{"compound": "hexagonal AlMgCe3S7", "space_group": "P63", "method": "r2SCAN meta-GGA", "C11 [GPa]": 108, "C12 [GPa]": 32.2, "C13 [GPa]": 43.6, "C33 [GPa]": 68.6, "C44 [GPa]": 37.6}
{"compound": "K2NpPuSe4", "space_group": "P2/m", "method": "r²SCAN+rVV10", "electron effective mass along the b axis [mₑ]": 3.5, "electron effective mass me* at 2° from a [mₑ]": 42}
{"compound": "tetragonal Ag2MgSiS4", "space_group": "I-42m", "method": "r2SCAN meta-GGA", "me* [mₑ]": 0.25}
{"compound": "ZnSnO3(11-20)/cubic GaN(110) heterointerface", "method": "r²SCAN+rVV10 with HSE06 band edges", "valence-band edge of the film above that of the substrate [eV]": -1.03, "conduction-band edge of the film above that of the substrate [eV]": -0.89}
{"compound": "SrTiO3", "space_group": "Imma", "system": "Nd on Sr's site, in the growth that favours it most", "method": "r²SCAN with HSE06 band edges", "remark": "By its imaginary polar vibration the perfect crystal would distort at 0 K, and these numbers are for the undistorted form", "formation energy (EF = Eg/2) [eV]": -1.74}
{"compound": "(110)-oriented monoclinic ReTl2Cl2Br4 surface", "space_group": "C2/m", "system": "17.2 Å thick", "method": "DFT (PBEsol)", "remark": "not the ground state", "maximum atom-resolved spin moment [Bohr magnetons]": 1.859}
{"compound": "(010)-oriented orthorhombic FeMnGe surface", "space_group": "Pmmn", "system": "3.8 Å thick", "method": "HSE06 hybrid DFT", "electron work function [eV]": 4.5}
{"compound": "LaMg4In2", "space_group": "P42/mnm", "method": "r2SCAN meta-GGA", "real part of the dielectric constant at a wavelength of 633 nm": -11, "imaginary part of the dielectric function at 633 nm": 21}
{"compound": "2H-elemental silicon", "system": "-0.75% biaxial strain parallel to (0001)", "method": "DFT (PBEsol)", "lowest zone-center optical phonon frequency (negative if imaginary) [cm-1]": 93.76, "mean κ_lat (T = 300 K) [W/(m K)]": 101.0, "κ_lat ⊥ c at 300 K [W/(m K)]": 104.7, "κL along the c axis at 300 K [W/(m K)]": 93.66, "directionally averaged lattice thermal conductivity at 300 K without isotope scattering [W/(m K)]": 106.0, "expt.": "unstrained Si (diamond cubic, Fd-3m): thermal conductivity 150 W/(m K) (300 K); unstrained Si (diamond, Fd-3m): thermal conductivity 1.57 W/(cm K), or 157 W/(m K), thermal conductivity 148 W/(m K)"}
{"compound": "tetragonal FrSH", "space_group": "I4/m", "method": "r²SCAN+rVV10", "S NQCC (absolute value) [MHz]": 29.5, "highest zero-field quadrupole resonance frequency of the S nuclei [MHz]": 14.7}
{"compound": "monoclinic GaAg3SiO5", "space_group": "P2/c", "method": "r2SCAN meta-GGA", "theoretical smallest direct band-gap energy Eg,dir [eV]": 0.62}
{"compound": "Ba2CaTeO6", "space_group": "Fm-3m", "method": "DD-r²SCANH with spin-orbit coupling", "theoretical E_gap [eV]": 6.6}